Calculated properties

When Re2Zn5N8 (space group P-42m) is calculated with DFT (r2SCAN), the volume of the conventional unit cell is 191.0 Å³, the number of atoms in the cell is 15 and the volume per atom is 12.73 Å³.
We ran DFT (PBE) on Ba2ZrTiO6 (space group Fm-3m) and found that its unit-cell volume (40 atoms) is 561.5 Å³.